Simulation summary

Calculations on Mg₃N₂ (trimagnesium dinitride) (P3̄m1, No. 164) with r²SCAN yield a conventional cell volume (Z = 1) of 57.15 Å³.
Calculations on In₃GaN₄ (I4̄2m, No. 121) with GGA-PBEsol yield a unit-cell volume of 230.2 Å³ and a number of formula units Z of 2.